DFT results

1. monoclinic Cl7 I1 Pb4 in Pm: vdW-DF-cx unit cell volume 325.9 Å³, number of formula units Z 1
2. monoclinic Ge1 Ni1 Pd1 Si1 in P21/m: DFT-PBEsol unit cell volume (8 atoms) 111.2 Å³, volume per atom 13.90 Å³